tetragonal EuNb₂O₆ (space group No. 123); SevenNet-0 (machine-learned potential); unit cell volume (9 atoms) 128.3 Å³
monoclinic WMo₃Se₃S₃Te₂ (space group No. 6); optB88-vdW; unit cell volume 260.4 Å³; number of formula units Z 1; volume per atom 21.70 Å³
Sn2ZrHfO6 (space group P4/mmm); DFT-PBE; unit cell volume (10 atoms) 144.2 Å³; volume per atom 14.42 Å³
monoclinic Ca₂AlSbO₆ (space group No. 12); DFT-r2SCAN; unit cell volume (Z = 2) 221.0 Å³
tetragonal Au₄Sn₃ (space group No. 139); BEEF-vdW; unit cell volume (Z = 2) 328.6 Å³
NaCl-type SrS; DFT-r2SCAN; unit cell volume (8 atoms) 221.1 Å³
YBi2Pb (space group P4/mmm); WC; unit cell volume 114.9 Å³; number of atoms in the cell 4
Nb8Sn2Ge (space group C2/m); DFT-r2SCAN; unit cell volume (22 atoms) 403.9 Å³; volume per atom 18.36 Å³
orthorhombic Mg₅B₂ (space group No. 65); DFT-r2SCAN; unit cell volume (Z = 2) 233.9 Å³
L21 ZrPd₂Al; revTPSS; unit cell volume 261.8 Å³; number of atoms in the cell 16; volume per atom 16.36 Å³
tetragonal LiZnSbO₄ (space group No. 82); DFT-HSE06; unit cell volume 199.2 Å³; number of atoms in the cell 14
Sc2O3 (space group R-3c); PET-OMat-S+D3(BJ) (machine-learned potential); unit cell volume (hexagonal axes, 30 atoms) 351.5 Å³
orthorhombic V₂Ir₅Pt (space group No. 38); DFT-r2SCAN; unit cell volume 222.2 Å³; number of formula units Z 2
Ge5Sn (space group R32); PW91; unit cell volume (hexagonal axes) 378.2 Å³; number of atoms in the cell 18
orthorhombic CaAg₂GeS₄ (space group No. 23); r2SCAN+D3(BJ); unit cell volume (16 atoms) 340.3 Å³
Mg2GeO4 (space group Fd-3m); DFT-r2SCAN; unit cell volume (56 atoms) 559.8 Å³